Calculated properties

According to DFT-r2SCAN, MnCoSn<sub>4</sub> intermetallic [I422, #97] has an energy above hull (E<sub>hull</sub>) of 126 meV atom⁻¹, a cohesive energy of 3.44 eV/atom, an electronic DOS g(E<sub>F</sub>) of 0.26 per eV per atom, a Sommerfeld parameter γ from the bare DOS at E<sub>F</sub> of 3.60 mJ/(mol K²), a D<sub>calc</sub> of 8.38 g/cm³ and a formation energy with SOC of 0.063 eV/atom. According to DFT-r2SCAN, B2 CuPd has an energy above hull (E<sub>hull</sub>) of 0.0 meV atom⁻¹, a cohesive energy of 4.12 eV/atom, an electronic DOS g(E<sub>F</sub>) of 0.55 per eV per atom, a Sommerfeld parameter γ from the bare DOS at E<sub>F</sub> of 2.62 mJ/(mol K²) and a D<sub>calc</sub> of 10.67 g/cm³. At the DFT-r2SCAN level, Pd5PtSn4 [Immm] shows an energy above hull (E<sub>hull</sub>) of 93 meV atom⁻¹, a cohesive energy of 4.37 eV/atom, an electronic DOS g(E<sub>F</sub>) of 0.27 per eV per atom, a Sommerfeld parameter γ from the bare DOS at E<sub>F</sub> of 6.4 mJ/(mol K²), a D<sub>calc</sub> of 10.81 g/cm³ and a formation energy with SOC of -0.435 eV/atom. At the r2SCAN+rVV10 level, the potassium tin iodide KSn<sub>2</sub>I<sub>8</sub> [C2/m, #12] shows an energy above hull (E<sub>hull</sub>) of 92 meV atom⁻¹, a cohesive energy of 2.34 eV/atom, an electronic DOS g(E<sub>F</sub>) of 0.41 per eV per atom, a Sommerfeld parameter γ from the bare DOS at E<sub>F</sub> of 10.6 mJ/(mol K²), a D<sub>calc</sub> of 4.13 g/cm³ and a formation energy with SOC of -0.558 eV/atom. According to r2SCAN+rVV10, the palladium rhodium telluride PdRhTe<sub>6</sub> [R-3, #148] has an energy above hull (E<sub>hull</sub>) of 87 meV atom⁻¹, a cohesive energy of 3.39 eV/atom, an electronic DOS g(E<sub>F</sub>) of 0.53 per eV per atom, a Sommerfeld parameter γ from the bare DOS at E<sub>F</sub> of 10.00 mJ/(mol K²), a D<sub>calc</sub> of 8.05 g/cm³ and a formation energy with SOC of -0.233 eV/atom. According to DFT-r2SCAN, the calcium magnesium copper silicide Ca<sub>2</sub>MgCu<sub>4</sub>Si<sub>3</sub> [P-4m2, #115] has an energy above hull (E<sub>hull</sub>) of 45 meV atom⁻¹, a cohesive energy of 3.88 eV/atom, an electronic DOS g(E<sub>F</sub>) of 0.38 per eV per atom, a Sommerfeld parameter γ from the bare DOS at E<sub>F</sub> of 9.0 mJ/(mol K²) and a D<sub>calc</sub> of 4.37 g/cm³. According to DFT-r2SCAN, the palladium zirconium antimonide Pd<sub>2</sub>ZrSb [P6<sub>3</sub>/mmc, #194] has an energy above hull (E<sub>hull</sub>) of 89 meV atom⁻¹, a cohesive energy of 4.83 eV/atom, an electronic DOS g(E<sub>F</sub>) of 0.59 per eV per atom, a Sommerfeld parameter γ from the bare DOS at E<sub>F</sub> of 5.52 mJ/(mol K²), a D<sub>calc</sub> of 9.46 g/cm³ and a formation energy with SOC of -0.720 eV/atom. At the DFT-r2SCAN level, TmCuAs2 [P4/nmm] shows an energy above hull (E<sub>hull</sub>) of 0.0 meV atom⁻¹, an electronic DOS g(E<sub>F</sub>) of 0.19 per eV per atom, a Sommerfeld parameter γ from the bare DOS at E<sub>F</sub> of 1.80 mJ/(mol K²) and a D<sub>calc</sub> of 8.78 g/cm³. According to DFT-r2SCAN, Sc<sub>3</sub>NiIn intermetallic [P6<sub>3</sub>/mmc, #194] has an energy above hull (E<sub>hull</sub>) of 89 meV atom⁻¹, a cohesive energy of 4.21 eV/atom, an electronic DOS g(E<sub>F</sub>) of 0.50 per eV per atom, a Sommerfeld parameter γ from the bare DOS at E<sub>F</sub> of 5.85 mJ/(mol K²) and a D<sub>calc</sub> of 4.82 g/cm³. At the DFT-r2SCAN level, PPd<sub>8</sub>Sb<sub>2</sub> [C2/m, #12] shows an energy above hull (E<sub>hull</sub>) of 36 meV atom⁻¹, a cohesive energy of 4.19 eV/atom, an electronic DOS g(E<sub>F</sub>) of 0.38 per eV per atom, a Sommerfeld parameter γ from the bare DOS at E<sub>F</sub> of 9.9 mJ/(mol K²), a D<sub>calc</sub> of 10.55 g/cm³ and a formation energy with SOC of -0.428 eV/atom. At the DFT-r2SCAN level, MoCrIr6 [P-6m2] shows an energy above hull (E<sub>hull</sub>) of 23 meV atom⁻¹, a cohesive energy of 6.76 eV/atom, an electronic DOS g(E<sub>F</sub>) of 0.62 per eV per atom, a Sommerfeld parameter γ from the bare DOS at E<sub>F</sub> of 11.76 mJ/(mol K²), a D<sub>calc</sub> of 19.17 g/cm³ and a formation energy with SOC of -0.278 eV/atom. According to DFT-r2SCAN, SrCa<sub>2</sub> intermetallic [I4/mmm, #139] has an energy above hull (E<sub>hull</sub>) of 22 meV atom⁻¹, an electronic DOS g(E<sub>F</sub>) of 1.33 per eV per atom, a Sommerfeld parameter γ from the bare DOS at E<sub>F</sub> of 9.36 mJ/(mol K²) and a D<sub>calc</sub> of 1.96 g/cm³. At the DFT-r2SCAN level, Y5Ir2Sb [I4/mcm] shows an energy above hull (E<sub>hull</sub>) of 34 meV atom⁻¹, a cohesive energy of 5.58 eV/atom, an electronic DOS g(E<sub>F</sub>) of 0.83 per eV per atom, a Sommerfeld parameter γ from the bare DOS at E<sub>F</sub> of 15.60 mJ/(mol K²), a D<sub>calc</sub> of 7.78 g/cm³ and a formation energy with SOC of -0.906 eV/atom. According to DFT-r2SCAN, NaV2Se3S [Pm] has an energy above hull (E<sub>hull</sub>) of 14 meV atom⁻¹, a cohesive energy of 4.07 eV/atom, an electronic DOS g(E<sub>F</sub>) of 0.11 per eV per atom, a Sommerfeld parameter γ from the bare DOS at E<sub>F</sub> of 1.75 mJ/(mol K²) and a D<sub>calc</sub> of 4.19 g/cm³. According to DFT-r2SCAN, CaGaAl intermetallic [Pnma, #62] has an energy above hull (E<sub>hull</sub>) of 0.0 meV atom⁻¹, a cohesive energy of 3.32 eV/atom, an electronic DOS g(E<sub>F</sub>) of 0.24 per eV per atom, a Sommerfeld parameter γ from the bare DOS at E<sub>F</sub> of 1.71 mJ/(mol K²) and a D<sub>calc</sub> of 3.53 g/cm³. According to DFT-r2SCAN, Y<sub>2</sub>Sn intermetallic [P-62m, #189] has an energy above hull (E<sub>hull</sub>) of 25 meV atom⁻¹, a cohesive energy of 4.58 eV/atom, an electronic DOS g(E<sub>F</sub>) of 0.35 per eV per atom, a Sommerfeld parameter γ from the bare DOS at E<sub>F</sub> of 2.49 mJ/(mol K²), a D<sub>calc</sub> of 5.59 g/cm³ and a formation energy with SOC of -0.746 eV/atom.